| Formula | Space group | Case | Functional | Remark | Result | experiment |
|---|---|---|---|---|---|---|
| Ba3Sc2Cr2As2O5 | I4/mmm | - | r2SCAN | With all its spins parallel, the crystal lies 81 meV per spin above this order in r2SCAN, which is far more than in the model. So its spins don't follow the model, and none of these values can be relied on | avg. spin mag. moment per Cr (own + induced) 3 Bohr magnetons | - |
| BaGeF6 | Fm-3m, No. 225 | using the BaSnF6 cell parameters | AM05 | - | orientationally averaged electronic relative permittivity ε_r,∞ 1.773; long-wavelength index of refraction (isotropic average) 1.331; birefringence n_∥ − n_⊥ relative to the optic axis 0.000 | - |
| PmSmO2Cl2 | P4mm, No. 99 | - | r2SCAN | - | V_zz at the O nucleus -0.191 ×10²¹ V/m²; EFG asymmetry (O) 0.70; absolute value of eQV_zz/h at the oxygen nucleus 0.118 MHz; highest O NQR frequency 0.033 MHz | - |
| Al7BN8 | Cm | - | r2SCAN shifted to the HSE06 gap | - | n_∞ 2.02; high-frequency dielectric constant ε_∞ 4.10; RI at 589 nm 2.06; Δn (long-wavelength limit) 0.029; birefringence (λ = 589 nm) 0.032; Abbe number 44 | - |
| YPt2GeSi | P4/nmm, No. 129 | - | r2SCAN | - | Fermi-level DOS including spin-orbit effects 0.48 per eV per atom | - |
| Mg2Cd2STe3 | Cm, No. 8 | under an applied pressure of 1.5 GPa | r2SCAN+D3(BJ)-ATM | - | orientationally averaged electronic relative permittivity ε_r,∞ 5.773; long-wavelength index of refraction (isotropic average) 2.403 | - |
| Mg2Al2S5 | P-3m1, No. 164 | vacancy on the aluminum sublattice | r2SCAN+rVV10 with HSE06 band edges | further charges may be stable | (1+/0) charge transition level above the VBM 0.80 eV; (1+/0) charge transition level below the CBM 2.14 eV; (0/1-) charge transition level above the VBM 0.85 eV; (0/1-) charge transition level below the CBM 2.08 eV; (1-/3-) charge transition level above the VBM 1.45 eV; (1-/3-) charge transition level below the CBM 1.49 eV | - |
| C6H4KN3O3S | P2_12_12_1, No. 19 | - | r2SCAN+rVV10 | - | shear modulus G 10.9 GPa; Young's modulus (Y) 27.9 GPa; Poisson's ratio σ 0.28; theoretical density 1.96 g/cm³; bulk modulus −V(∂P/∂V) 20.7 GPa; universal anisotropy index (5G_V/G_R + K_V/K_R − 6) 0.46 | - |
| SrNi2S4 | P2_1/m, No. 11 | n-type conduction | r2SCAN+SOC | The undoped crystal's own electrons and holes change the coefficient by 10 μV/K or more up to 10¹⁸ per cm³ at 600 K and up to 10¹⁹ at 900 K, and the second set's often at heavier doping and lower temperature too. Those values hang on the gap, and on giving electrons and holes the same relaxation time. r2SCAN usually makes a gap too narrow | largest ratio of power factor to scattering time at room temperature 5.1 ×10¹⁰ W/(m K² s); largest ratio of power factor to scattering time at 600 K 13 ×10¹⁰ W/(m K² s); largest ratio of power factor to scattering time at 900 K 20 ×10¹⁰ W/(m K² s) | - |
| TmPdSn | Pnma | - | r2SCAN | 4f levels left out | theoretical band gap in the presence of spin-orbit coupling 0.00 eV | - |
| CaCoC | P4/nmm, No. 129 | - | r2SCAN | - | E_f -0.13 eV per atom | - |
| NaCl-type LaAs | - | - | r2SCAN+rVV10 | - | E_f -1.83 eV per atom | formation enthalpy -73 kcal/mol (NaCl structure) |
| Cu2O | Pn-3m | Mn on Cu's site, in the growth that favours it most | r2SCAN with HSE06 band edges | further charges may be stable | E_form at the VBM (q = 0) 2.55 eV | - |
| Cs2LiCdBr5 | Cmc2_1, No. 36 | - | r2SCAN+rVV10 | - | average QTAIM charge of Cs 0.84 e; average QTAIM charge of Li 0.90 e; average QTAIM charge of Cd 1.09 e; average QTAIM charge of Br -0.73 e | - |
| Ti5Ta2Co2Zn | P4/mbm, No. 127 | - | r2SCAN | - | average QTAIM charge of Ti 1.16 e; average QTAIM charge of Ta -0.28 e; average QTAIM charge of Co -1.94 e; average QTAIM charge of Zn -1.35 e | - |
| BaMo2O4 | I41/amd | on the lattice of CaMo2O4 | HSE06 | - | theoretical E_g 1.72 eV | - |
| Ta5Mn4Ni | P4/mmm, No. 123 | +3% equibiaxial strain in (001) | optB86b-vdW | doubtful | DOS within ~0.2 eV of E_F 0.626 states/eV per atom | - |
| Ba2SrV2O8 | R3m, No. 160 | - | r2SCAN | - | E_f -3.13 eV per atom | - |
| Sc16SeS | P-62m | - | PET-MAD-S 1.6 (machine-learned potential) | - | elastic Debye temperature θ_D 416.0 K | - |
| PbGa2O4 | Ama2, No. 40 | - | r2SCAN | - | wavenumber ν̃ of the most intense IR line 437 cm⁻¹; IR intensity of the most intense mode 651 km/mol; total integrated IR intensity 4508 km/mol; frequency of the highest polar LO mode 794 cm⁻¹ | - |
| Sc2CrGaC | P4/mmm, No. 123 | - | r2SCAN | - | DOS at E_F 0.44 per eV per atom | - |
| CaLaPt5Ge2 | P4/mmm, No. 123 | - | r2SCAN | - | unscreened free-carrier plasma energy ħω_p 3.30 eV; smallest principal value of unscreened ħω_p 2.92 eV; lowest-energy plasmon 13.19 eV; −Re(ε)/Im(ε) at a wavelength of 633 nm 0.26; fraction of incident sunlight absorbed by an opaque specimen 39 %; visible transmittance T_vis at a film thickness of 10 nm 20 % | - |
| Hf4Co3Au | Pm, No. 6 | - | PBEsol | - | DOS within ~0.2 eV of E_F 0.702 states/eV per atom | - |
| Y3Pt8Au | R3m | - | r2SCAN | - | interband part of Im ε(ω) at a photon energy of 0.5 eV 62; interband part of Im ε(ω) at a photon energy of 0.75 eV 44; interband part of Im ε(ω) at a photon energy of 1 eV 39; interband part of Im ε(ω) at a photon energy of 1.25 eV 30; interband part of Im ε(ω) at a photon energy of 1.5 eV 22; interband part of Im ε(ω) at a photon energy of 2 eV 24 | - |